Simulation summary

We ran r²SCAN+rVV10 on PaNI [R-3m] and found that its net spin moment is 0.00 μ_B/atom.